DFT results

## orthorhombic CuFeSeTe (space group Pmm2)
rev-vdW-DF2 results
unit cell volume (4 atoms): 86.09 Å³

## tetragonal Sc₂CoPt₉ (space group P4/mmm)
r2SCAN results
unit cell volume (12 atoms): 184.1 Å³
volume per atom: 15.34 Å³

## cubic Sr₄SeS₃ (space group Pm3̄m)
PBE results
unit cell volume: 229.8 Å³
number of atoms in the cell: 8
volume per atom: 28.72 Å³

## rhombohedral HfNbCu₂ (space group R3m)
r2SCAN results
conventional cell volume (hexagonal axes): 928.8 Å³
number of atoms in the cell: 60

## tetragonal Cu₄TiS₄ (space group I4̄2m)
LDA results
unit cell volume: 294.7 Å³
number of formula units Z: 2

## tetragonal CdMn₂SiO₅ (space group P4/nmm)
PBE+U results
unit-cell volume (Z = 2): 225.0 Å³

## monoclinic Ba₈IrAu₂ (space group C2/m)
r2SCAN results
volume of the unit cell: 1102 Å³
number of atoms in the cell: 22
volume per atom: 50.09 Å³

## triclinic K₃LuBrCl₅ (space group P1)
HSE06 results
unit cell volume: 335.5 Å³
number of atoms in the cell: 10